Within GGA-PBEsol, CuAuIn4 (space group P4/mmm) (remark: doubtful: differences from other cells or methods may come from unequal k-meshes, smearings or other settings) is found to have a directionally averaged linear coefficient of thermal expansion (CTE) at 300 K of 18.66 ×10⁻⁶ K⁻¹ and a Grüneisen constant γ at 300 K of 2.124.